Na2FeGeS4 in I-4 by r²SCAN → volume of the unit cell (Z = 2) 367.8 Å³
ScV2Al4 in I4/mmm by MS2 → volume of the unit cell 222.0 Å³, number of atoms in the cell 14
Lu₂Ir₃Ga intermetallic in #166 by PBEsol → volume of the unit cell (hexagonal axes, 18 atoms) 305.6 Å³
sodium cobalt selenide (NaCo₂Se₂) in #164 by r²SCAN → volume of the unit cell 97.15 Å³, number of formula units Z 1
C3S2 in Cmce by HSE06+D3 → volume of the unit cell (Z = 4) 469.5 Å³
lanthanum tin germanide (La₆SnGe₂) in #71 by r²SCAN → volume of the unit cell 1140 Å³, number of atoms in the cell 36
Cd3Te2Se in Cc by r2SCAN+rVV10 → volume of the unit cell 778.3 Å³, number of atoms in the cell 24
Cs₂LiLuBi₂ intermetallic in #115 by r²SCAN → volume of the unit cell (Z = 1) 238.8 Å³, volume per atom 39.80 Å³
Pt₂SSeTe₂ in #156 by PBE+D3(BJ) → volume of the unit cell 127.2 Å³, number of formula units Z 1, volume per atom 21.20 Å³
calcium magnesium chloride (CaMgCl₄) in #12 by r2SCAN+rVV10 → volume of the unit cell 297.8 Å³, number of formula units Z 2
ordered Sn₁.₅Ge₁.₅N₄ in #146 by PBEsol → volume of the unit cell (hexagonal axes) 547.2 Å³, number of atoms in the cell 42
hafnium gallium antimonide (HfGaSb) in #139 by r²SCAN → volume of the unit cell (12 atoms) 250.4 Å³
cobalt bismuth telluride (CoBiTe) in #10 by PBE → volume of the unit cell (Z = 2) 136.4 Å³
tin ditelluride (SnTe₂) in #194 by r2SCAN+rVV10+SOC → volume of the unit cell 186.6 Å³, number of atoms in the cell 6
B2NP in P-6m2 by LDA → volume of the unit cell 46.89 Å³, number of atoms in the cell 4
InSbO₃ in #5 by r2SCAN+rVV10 → volume of the unit cell (Z = 16) 1138 Å³